Compound & Space group & Theory & Remark & Result \\
\hline
AuLaSrTe$_2$S & Cmcm & r2SCAN+rVV10 & - & conduction-band density-of-states effective mass 0.51 m_0; N$_c$ at room temperature 9.2e+18 per cm³; energy separation to the next conduction band 0.10 eV; hole effective mass 0.69 m_0; DOS effective mass m*$_{DOS}$ (holes) 1.1 m_0; effective density of states for holes at room temperature 3e+19 per cm³ \\
crystalline Ni$_3$Cu gate on amorphous Al$_2$O$_3$, interfacial oxygen 7 nm⁻² & - & r2SCAN with HSE06 band edges & a learned potential made the glass; doubtful & p-type Schottky barrier height 1.974 eV \\
HfCr$_2$ intermetallic & Cmcm & r²SCAN & - & E$_{form}$ 0.10 eV atom⁻¹ \\
Ta$_4$ZnGa intermetallic & P4/mcc & r²SCAN & - & interband ε$_2$ at 3 eV 18; interband ε$_2$ at 5 eV 10 \\
copper manganese chromium sulfide (CuMn$_3$Cr$_8$S$_{16}$) & R3m & r²SCAN & - & N_3d(E$_F$) of Cu in states/(eV·Cu atom) 0.71; N_3d(E$_F$) of Mn in states/(eV·Mn atom) 0.16; N_3d(E$_F$) of Cr in states/(eV·Cr atom) 0.15; N_3p(E$_F$) of S in states/(eV·S atom) 0.26 \\
C$_9$H$_{12}$ClN$_3$O$_3$Zn & P-1 & HSE & - & calculated E$_g$ 3.20 eV \\
SnTe(100)/BaS$_3$(001) interface & - & r2SCAN+rVV10 & - & work of separation (WoS) 0.60 J/m^2; shortest nearest-neighbor distance across the interface 2.46 Å; interface dipole -1.13 eV \\
actinium niobium oxide (AcNbO$_4$) & I4$_1$/a & r²SCAN & - & energy above the hull (EAH) 0.0 meV/atom; cohesive energy of the solid 6.98 eV atom⁻¹; mass per unit volume 6.94 g/cm³; formation energy per atom including spin-orbit coupling -3.421 eV atom⁻¹ \\